Computed values

Compound & Space group & Functional & Result \\
\hline
ZrTiMoCu & F$\bar{4}$3m & MS-PBEl & volume of the conventional unit cell (Z = 4) 263.2 Å³ \\
LiAg & P4/mmm & r²SCAN+rVV10 & cell volume (2 atoms) 30.50 Å³ \\